Computed values

| formula | space group | functional | remark | cell volume [Å³] | number of atoms in the cell | volume per atom [Å³] |
|---|---|---|---|---|---|---|
| UCuGe | P-6m2 | CHGNet 0.3.0 (machine-learned potential) | doubtful: it relaxed to a cell whose proportions differ from the given one's by over 8% | 56.37 | 3 | 18.79 |